NaCaAlF$_6$ in P321, no. 150, electron carriers by r²SCAN + SOC => maximum S²σ/τ at room temperature 3.2 ×10¹⁰ W/(m K² s), maximum S²σ/τ at 600 K 9.1 ×10¹⁰ W/(m K² s), maximum S²σ/τ at 900 K 17 ×10¹⁰ W/(m K² s)
Li$_5$GaS$_4$ in P2$_1$/m, no. 11, electron carriers by HSE06 + SOC => (PF/τ)_max (300 K, abs(S) ≥ 100 μV/K) 3.6 ×10¹⁰ W/(m K² s), (PF/τ)_max (600 K, abs(S) ≥ 100 μV/K) 13 ×10¹⁰ W/(m K² s)
bromellite (beryllium oxide), electron carriers by HSE06 + SOC => maximum S²σ/τ at room temperature 3.2 ×10¹⁰ W/(m K² s), maximum S²σ/τ at 600 K 8.7 ×10¹⁰ W/(m K² s), maximum S²σ/τ at 900 K 16 ×10¹⁰ W/(m K² s)
LuAuGe in P6$_3$mc, no. 186, p-type conduction by r²SCAN + SOC (remark: The undoped crystal's own electrons and holes change the coefficient by 10 μV/K or more up to 10²⁰ per cm³ at 300 K, up to 10²⁰ at 600 K and up to 10²⁰ at 900 K, and the second set's often at heavier doping and lower temperature too. Those values, of which some even have their sign reversed, hang on the overlap, and on giving electrons and holes the same relaxation time. r2SCAN can close a real gap) => maximum S²σ/τ at room temperature 1.8 ×10¹⁰ W/(m K² s), maximum S²σ/τ at 600 K 7.2 ×10¹⁰ W/(m K² s), maximum S²σ/τ at 900 K 15 ×10¹⁰ W/(m K² s)
LiNbO3-type MgTiO3 in R3c, electrons by HSE06 + SOC => maximum S²σ/τ at room temperature 37 ×10¹⁰ W/(m K² s), maximum S²σ/τ at 600 K 52 ×10¹⁰ W/(m K² s), maximum S²σ/τ at 900 K 54 ×10¹⁰ W/(m K² s)
SrSn$_2$F$_6$ in C2/c, no. 15, electron carriers by r²SCAN + SOC => maximum S²σ/τ at room temperature 17 ×10¹⁰ W/(m K² s), maximum S²σ/τ at 600 K 32 ×10¹⁰ W/(m K² s), maximum S²σ/τ at 900 K 39 ×10¹⁰ W/(m K² s)
AgBiZrS$_4$ in Imma, no. 74, p-type conduction by r²SCAN + SOC (remark: The undoped crystal's own electrons and holes change the coefficient by 10 μV/K or more up to 10¹⁸ per cm³ at 900 K, and the second set's often at heavier doping and lower temperature too. Those values hang on the gap, and on giving electrons and holes the same relaxation time. r2SCAN usually makes a gap too narrow. HSE06 gives these bands a gap of 1.32 eV) => maximum S²σ/τ at room temperature 11 ×10¹⁰ W/(m K² s), maximum S²σ/τ at 600 K 26 ×10¹⁰ W/(m K² s), maximum S²σ/τ at 900 K 35 ×10¹⁰ W/(m K² s)
Li2CeP2 in P-3m1, holes by r²SCAN + SOC (remark: The undoped crystal's own electrons and holes change the coefficient by 10 μV/K or more up to 10¹⁸ per cm³ at 600 K and up to 10¹⁹ at 900 K, and the second set's often at heavier doping and lower temperature too. Those values hang on the gap, and on giving electrons and holes the same relaxation time. r2SCAN usually makes a gap too narrow. HSE06 gives these bands a gap of 1.36 eV) => maximum S²σ/τ at room temperature 39 ×10¹⁰ W/(m K² s), maximum S²σ/τ at 600 K 86 ×10¹⁰ W/(m K² s), maximum S²σ/τ at 900 K 110 ×10¹⁰ W/(m K² s)
Zn$_3$GaRhO$_6$ in R3m, no. 160, p-type conduction by HSE06 + SOC (remark: The holes are so heavy that they may hop rather than move in bands, which the calculation assumes) => maximum S²σ/τ at room temperature 7.7 ×10¹⁰ W/(m K² s), maximum S²σ/τ at 600 K 14 ×10¹⁰ W/(m K² s), maximum S²σ/τ at 900 K 20 ×10¹⁰ W/(m K² s)
Cd$_2$P$_3$Cl in C2/c, no. 15, electron carriers by r²SCAN + SOC => maximum S²σ/τ at room temperature 5.1 ×10¹⁰ W/(m K² s), maximum S²σ/τ at 600 K 14 ×10¹⁰ W/(m K² s), maximum S²σ/τ at 900 K 23 ×10¹⁰ W/(m K² s)
Ca5ZnO6 in C2/m, electrons by r²SCAN + SOC => (PF/τ)_max (300 K, abs(S) ≥ 100 μV/K) 2.7 ×10¹⁰ W/(m K² s), (PF/τ)_max (600 K, abs(S) ≥ 100 μV/K) 7.4 ×10¹⁰ W/(m K² s), (PF/τ)_max (900 K, abs(S) ≥ 100 μV/K) 29 ×10¹⁰ W/(m K² s)
La$_4$Te$_3$S$_4$ in C2/m, no. 12, electron carriers by HSE06 + SOC => maximum S²σ/τ at room temperature 35 ×10¹⁰ W/(m K² s), maximum S²σ/τ at 600 K 56 ×10¹⁰ W/(m K² s), maximum S²σ/τ at 900 K 67 ×10¹⁰ W/(m K² s)